Pt₆RhRu in C2/m / r²SCAN / shortest Ru–Pt bond length 2.74 Å / shortest Pt–Pt distance 2.75 Å / shortest Rh–Pt bond length 2.76 Å
ZnSiAsP in Cc, temperature: 300, mass of: P, mass: 74.9 / Boltzmann equation in r2SCAN, with P's mass set to 74.9 / orientation-averaged phonon thermal conductivity at 300 K from the Boltzmann transport equation using r²SCAN and a modified mass for one element 24.15 W/m-K / largest principal value of the r2SCAN BTE lattice thermal conductivity tensor at 300 K with the mass of one element artificially altered 25.05 W/m-K / κ_lat along the lowest-conductivity axis (T = 300 K, BTE, r²SCAN, mass of one atomic species changed) 23.62 W/m-K / ratio of maximum to minimum directional lattice thermal conductivity at 300 K from the Boltzmann transport equation with r2SCAN and an altered atomic mass for one element 1.06 / direction-averaged κL at 300 K without isotope scattering (r2SCAN phonon BTE, modified atomic mass for one element) 25.09 W/m-K / mean phonon Γ/ω at 300 K (r2SCAN BTE, atomic mass of one species altered) 0.47 %
V₂CoSe₄ (001) surface in C2/m, Se termination above a half-occupied layer of Co and V, from the bulk band edges / HSE / E_vac − E_VBM 5.77 eV
PbCs₂Cl₆ in Fm-3m / r2SCAN+rVV10 shifted to the HSE06 gap / direct absorption coefficient at 589 nm 0.00 per μm / photovoltaic efficiency limit of a 0.5 μm film from direct optical transitions 7.1 %
RuAsP in Pmn2₁ / HSE / calculated direct gap Eg^dir 1.52 eV / calculated band gap with SOC 0.96 eV [experiment: RuAsP (phase not stated): optical gap = 0.8 eV (298 K, approximate, sintered powder, diffuse reflectance)]
ScCuCaTe₃ in P2₁/m / HSE06 with spin–orbit coupling / intrinsic conductivity normalised by the relaxation time τ at 600 K 0.0057 ×10¹⁸ per Ω m s / intrinsic conductivity normalised by the relaxation time τ at 900 K 0.096 ×10¹⁸ per Ω m s
Pd₃Y₆La in Cmc2₁ / r²SCAN / ΔEf -0.51 eV/atom
FeGe₂ in Fm-3m / r²SCAN / color coordinate L* 80 / colour parameter a* 1 / b* 6 / CIELAB chroma C* 6